First-principles data

* GaCoDy (space group Pnma): DFT (r2SCAN) volume per atom 18 Å^3/atom
* SnBa2Rb4Sb4 (space group Cc): r2SCAN+rVV10 E_hull 0.0 meV per atom, cohesive energy (E_coh) 2.84 eV atom⁻¹, mass density 4.30 g/cm³, formation enthalpy with spin-orbit coupling -0.801 eV atom⁻¹
* YIn(PO4)2 (space group I-4m2), at 300 K: DFT (r2SCAN) phonon thermal conductivity 7.1 W/m·K, kL (no isotope scattering) 7.1 W/m·K, κ_lat (grain size 100 nm) 5.1 W/m·K, thermal diffusivity of the lattice 3.0 mm²/s, volumetric specific heat at constant volume 2.39 MJ/(m³ K), heat-capacity-weighted anharmonic linewidth-to-frequency ratio in percent 1.6
* BeLiBr3 (space group P21/m): r2SCAN+rVV10 me*[010] 0.24 mₑ, electron effective mass me* at 20° to [101] 0.88 mₑ, electron effective mass me* at 7° to [10−1] 1.6 mₑ
* CuGd2RbSe4 (space group Cmcm), at 300 K: r2SCAN+rVV10 κL ∥ a (within one 100 nm grain) 2.5 W/m·K, single-grain lattice thermal conductivity κl (b axis, 100 nm grain) 1.1 W/m·K, κL along c in a single 100 nm grain 1.2 W/m·K
* Cd3SiS2F6 (space group P-3m1), on the lattice of Hg3SiS2F6: HSE06+D3 calculated VBM–CBM gap 4.3 eV
* Gd2EuTe4 (space group P2/m): r2SCAN+rVV10 volume per atom 36 Å^3/atom
* V3Ta3Ti2 (space group Immm), at 10 GPa: DFT (r2SCAN) N(E) within ~0.2 eV of EF 1.400 states/eV per atom
* C6H8CdN6O6 (space group P21/c): hybrid DFT (HSE06) calculated VBM–CBM gap 5.8 eV
* Pm-3m TmAu(110) on F-43m CuI(110): r2SCAN+rVV10 (remark: this method failed a lab check: work of separation) separation work 1.25 J m⁻²
* AlCu2La2 (space group C2/c): DFT (r2SCAN) aluminum 3p occupation number per atom 2.4, occupied Al 3p band centre relative to EF -1.90 eV
* hexagonal lanthanum oxide (space group P-3m1), -0.75% uniaxial strain along [1-100]: DFT (r2SCAN) static εr 26 [lab value: unstrained La2O3 (P-3m1): static permittivity = 30 (approximate)]
* La5SbP4 (space group Immm): MACE-MPA-0 (machine-learned potential) lowest ω_opt(Γ) (< 0 if imaginary) 60.39 cm^-1
* KTP-type KGaPO4F: DFT (r2SCAN) E_hull 0.0 meV per atom, cohesive energy (E_coh) 4.97 eV atom⁻¹, mass density 3.53 g/cm³
* FeSr3O4F (space group I4/mcm): r2SCAN+U electron effective mass in the ab plane 32 mₑ, effective electron mass in the c direction 18 mₑ
* CsNaN2O6 (space group C2/c): hybrid DFT (HSE06) calculated direct band gap 5.38 eV, calculated band gap in the presence of spin-orbit coupling 5.38 eV